Compound  Space group  Method  Result  experimental value
Ba6PTe2I3  C2/m  r²SCAN+rVV10  energy above hull 0.0 meV/atom; cohesive energy 4.02 eV/atom; states at Fermi level 0.39 per eV per atom; unenhanced Sommerfeld coefficient 10.9 mJ/(mol K²); density 4.98 g/cm³; formation energy with spin-orbit coupling -1.822 eV/atom  -
F1 Pb3 Sr5  I4/mcm  r²SCAN  energy above hull 0.0 meV/atom; cohesive energy 3.35 eV/atom; states at Fermi level 0.45 per eV per atom; unenhanced Sommerfeld coefficient 9.63 mJ/(mol K²); density 5.89 g/cm³; formation energy with spin-orbit coupling -1.343 eV/atom  -
Ca4 Ga5 La1  P4/mmm  r²SCAN  energy above hull 81 meV/atom; cohesive energy 3.15 eV/atom; states at Fermi level 0.50 per eV per atom; unenhanced Sommerfeld coefficient 11.8 mJ/(mol K²); density 4.34 g/cm³  -
Cu2 Sb1 Y5  I4/mcm  r²SCAN  energy above hull 1 meV/atom; cohesive energy 4.35 eV/atom; states at Fermi level 0.88 per eV per atom; unenhanced Sommerfeld coefficient 16.64 mJ/(mol K²); density 5.70 g/cm³; formation energy with spin-orbit coupling -0.487 eV/atom  -
Ga3 Rh2  P$\bar{3}$m1  r²SCAN  energy above hull 73 meV/atom; cohesive energy 4.46 eV/atom; states at Fermi level 0.57 per eV per atom; unenhanced Sommerfeld coefficient 6.75 mJ/(mol K²); density 8.93 g/cm³  -
K4 Pu3 Se8 Zr1  R$\bar{3}$m  r²SCAN+rVV10  energy above hull 11 meV/atom; cohesive energy 4.42 eV/atom; states at Fermi level 0.55 per eV per atom; unenhanced Sommerfeld coefficient 20.6 mJ/(mol K²); density 5.77 g/cm³; formation energy with spin-orbit coupling -1.745 eV/atom  -
Rb2NaMnI6  R-3m  r²SCAN+U+rVV10  energy above hull 94 meV/atom; states at Fermi level 0.35 per eV per atom; unenhanced Sommerfeld coefficient 8.2 mJ/(mol K²); density 4.19 g/cm³; formation energy with spin-orbit coupling -1.146 eV/atom  -
Al4 Ge2 Ir1 Y2  I4/mmm  r²SCAN  energy above hull 0.0 meV/atom; cohesive energy 5.02 eV/atom; states at Fermi level 0.21 per eV per atom; unenhanced Sommerfeld coefficient 4.41 mJ/(mol K²); density 5.98 g/cm³; formation energy with spin-orbit coupling -0.855 eV/atom  -
Au1 In1 Pt6  P4/mmm  r²SCAN  energy above hull 36 meV/atom; cohesive energy 5.17 eV/atom; states at Fermi level 0.94 per eV per atom; unenhanced Sommerfeld coefficient 17.68 mJ/(mol K²); density 19.25 g/cm³; formation energy with spin-orbit coupling -0.164 eV/atom  -
β-Sn  I4$_1$/amd  r²SCAN  energy above hull 126 meV/atom; cohesive energy 3.13 eV/atom; states at Fermi level 0.44 per eV per atom; unenhanced Sommerfeld coefficient 1.03 mJ/(mol K²); density 7.15 g/cm³; formation energy with spin-orbit coupling 0.128 eV/atom  cohesive energy = 3.14 eV per atom (tetragonal), Sommerfeld coefficient = 1.78 mJ/(mol K²) (β (white)), density = 7.29 g/cm³ (white tin, 288 K); Sn (grey, Fd-3m): formation enthalpy = -2.09 kJ/mol (298 K, relative to white Sn)
bcc K  -  r²SCAN  energy above hull 0.0 meV/atom; cohesive energy 0.85 eV/atom; states at Fermi level 0.72 per eV per atom; unenhanced Sommerfeld coefficient 1.70 mJ/(mol K²); density 0.85 g/cm³  cohesive energy = 90 kJ/mol (sublimation energy), Sommerfeld coefficient = 2.08 mJ/(mol K²) (low temperature), density = 862 kg/m³, or 0.862 g/cm³ (293 K)
Au2 Y1 Zn4  P4$_2$/mnm  r²SCAN  energy above hull 19 meV/atom; cohesive energy 2.86 eV/atom; states at Fermi level 0.32 per eV per atom; unenhanced Sommerfeld coefficient 5.18 mJ/(mol K²); density 10.04 g/cm³; formation energy with spin-orbit coupling -0.473 eV/atom  -
Ba12PtAu5  C2/m  r²SCAN+rVV10  energy above hull 19 meV/atom; cohesive energy 3.42 eV/atom; states at Fermi level 0.79 per eV per atom; unenhanced Sommerfeld coefficient 33.3 mJ/(mol K²); density 5.51 g/cm³; formation energy with spin-orbit coupling -0.527 eV/atom  -
Ag3 Se2 Te1  C2/m  r²SCAN+rVV10  energy above hull 101 meV/atom; cohesive energy 2.90 eV/atom; states at Fermi level 0.31 per eV per atom; unenhanced Sommerfeld coefficient 4.44 mJ/(mol K²); density 6.91 g/cm³; formation energy with spin-orbit coupling 0.005 eV/atom  -
rock-salt TaC  Fm$\bar{3}$m  r²SCAN  energy above hull 0.0 meV/atom; cohesive energy 8.47 eV/atom; states at Fermi level 0.30 per eV per atom; unenhanced Sommerfeld coefficient 1.40 mJ/(mol K²); density 14.43 g/cm³; formation energy with spin-orbit coupling -0.679 eV/atom  cohesive energy = 8.51 eV per atom (cubic, atomization energy from thermochemical data at 298 K), Sommerfeld coefficient = 3.2 mJ/(mol K²) (B1, low-temperature specific heat), density = 14.5 g/cm³ (fcc), formation enthalpy = -143.09 kJ/mol (298 K)
Au2 Ga13  P$\bar{1}$  r²SCAN  energy above hull 103 meV/atom; cohesive energy 2.90 eV/atom; states at Fermi level 0.35 per eV per atom; unenhanced Sommerfeld coefficient 12.3 mJ/(mol K²); density 7.84 g/cm³; formation energy with spin-orbit coupling 0.005 eV/atom  -